{"compound": "SnHgSe2", "space_group": "Cm", "system": "sheet, 3 layers", "method": "PBE+D3(BJ)", "cleavage energy [J/m²]": 0.51}
{"compound": "CuZnAsBr", "space_group": "R3m", "system": "2D form, 1 layer", "method": "PBE+D3(BJ)", "cleavage energy [J/m²]": 0.31}
{"compound": "WHfSe₄", "space_group": "Cm", "system": "2D form, 1 layer", "method": "optB88-vdW", "cleavage energy [J/m²]": 0.41}
{"compound": "4H-SnS₂", "space_group": "P6₃mc", "system": "2D form, 3 layers", "method": "PBE+D3(BJ)", "cleavage energy [J/m²]": 0.33}
{"compound": "Hf₂ZrSe₄Te₂", "space_group": "C2/m", "system": "2D form, 1 layer", "method": "PBE+D3(BJ)", "cleavage energy [J/m²]": 0.44}
{"compound": "ordered Sb₂Se₁.₅Te₁.₅", "space_group": "Pm", "system": "2D form, 1 layer", "method": "r2SCAN+D3(BJ)", "cleavage energy [J/m²]": 0.33}
{"compound": "InTe", "space_group": "P6₃/mmc", "system": "2D form, 2 layers", "method": "r2SCAN+rVV10", "cleavage energy [J/m²]": 0.23}
{"compound": "MoReS4", "space_group": "Pmma", "system": "sheet, 1 layer", "method": "rev-vdW-DF2", "cleavage energy [J/m²]": 0.53}
{"compound": "ordered Hf₀.₅Zr₀.₅Se₁.₂₅Te₀.₇₅", "space_group": "Pm", "system": "2D form, 2 layers", "method": "PBE+D3(BJ)", "cleavage energy [J/m²]": 0.47}
{"compound": "Sb6STe8", "space_group": "C2/m", "system": "sheet, 1 layer", "method": "PBE+D3(BJ)", "cleavage energy [J/m²]": 0.44}
{"compound": "Janus PtSSe", "space_group": "P3m1", "system": "sheet, 3 layers", "method": "PBE+D3(BJ)", "cleavage energy [J/m²]": 0.75}
{"compound": "WSSe", "space_group": "R3m", "system": "2D form, 2 layers", "method": "PBE+D3(BJ)", "cleavage energy [J/m²]": 0.63}
{"compound": "3R-MoSSe", "system": "2D form, 4 layers", "method": "SevenNet-l3i5+D3(BJ) (machine-learned potential)", "cleavage energy [J/m²]": 0.55}
{"compound": "ordered Sn₀.₅Ge₀.₅Se", "space_group": "Pmc2₁", "system": "2D form, 1 layer", "method": "LDA", "cleavage energy [J/m²]": 0.46}
{"compound": "ordered Hf₀.₇₅Zr₀.₂₅Se₂", "space_group": "P2/m", "system": "2D form, 1 layer", "method": "PET-OMAD-S+D3(BJ) (machine-learned potential)", "cleavage energy [J/m²]": 0.72}
{"compound": "GeCr2SiSe6", "space_group": "R3", "system": "sheet, 2 layers", "method": "rVV10", "cleavage energy [J/m²]": 0.39}
{"compound": "1T-SnSe₂", "system": "2D form, 4 layers", "method": "SevenNet-0+D3(BJ) (machine-learned potential)", "cleavage energy [J/m²]": 0.34}
{"compound": "TaWS₄", "space_group": "Pm", "system": "2D form, 1 layer", "method": "r2SCAN+D3(BJ)", "cleavage energy [J/m²]": 0.49}
{"compound": "MoSeTe", "space_group": "R3m", "system": "2D form, 2 layers", "method": "LDA", "cleavage energy [J/m²]": 0.29}
{"compound": "SnPtS₄", "space_group": "C2/m", "system": "2D form, 3 layers", "method": "PBE+D3(BJ)", "cleavage energy [J/m²]": 0.40}
{"compound": "BiSbSeTe₂", "space_group": "R3m", "system": "2D form, 1 layer", "method": "LDA", "cleavage energy [J/m²]": 0.30}
{"compound": "3R-MoTe₂", "system": "2D form, 2 layers", "method": "rev-vdW-DF2", "cleavage energy [J/m²]": 0.37}
{"compound": "α-GeSe", "system": "2D form, 2 layers", "method": "LDA", "remark": "doubtful", "cleavage energy [J/m²]": 0.41}
{"compound": "Sn₃S₄Se₂", "space_group": "Cm", "system": "2D form, 2 layers", "method": "PET-OMat-S+D3(BJ) (machine-learned potential)", "cleavage energy [J/m²]": 0.35}